Calculated properties

tetragonal potassium barium plutonium fluoride (K$_{2}$BaPuF$_{8}$) in I$\bar{4}$m2 | r2SCAN | net moment: 4.00 μB/formula unit
tetragonal magnesium copper oxide (Mg$_{4}$CuO$_{5}$) in I4/m | HSEsol (remark: other calculations of this phase find no net moment) | total magnetic moment: 1.0 μB per formula unit
CsInP2O7 in P312 | r2SCAN | magnetic moment: 0.00 μB/formula unit
trigonal Al$_{5}$GeSe$_{4}$ in P$\bar{3}$m1 | r2SCAN | net magnetic moment per f.u.: 0.00 μB
hexagonal TiScSbO$_{6}$ in P6$_{3}$22 | r²SCAN+rVV10 | magnetic moment per formula unit: 0.00 μB
rhombohedral Mn$_{2}$NF in R$\bar{3}$m | PBEsol (remark: not the ground state) | total magnetic moment: 3.83 μB/formula unit
tetragonal copper zirconium oxide (Cu$_{2}$ZrO$_{4}$) in I4$_{1}$/a | r²SCAN+U | net moment per formula unit: 0.00 μB
tavorite-type NaFeSO$_{4}$F | r²SCAN+U | net magnetic moment per f.u.: 0.00 μB
TiNbO4 in I-4m2 | WC | total spin moment per formula unit: 0.63 μB
B20 MnSi in P213 | LAK | magnetic moment: 2.2 μB/formula unit
trigonal calcium europium oxide (Ca$_{2}$EuO$_{3}$) in P$\bar{3}$m1 | r2SCAN (remark: the magnetic order is undecided) | net magnetic moment per f.u.: 0.00 μB
LiScGeS4 in Pnma | r²SCAN+rVV10 | total magnetic moment: 0.00 μB per formula unit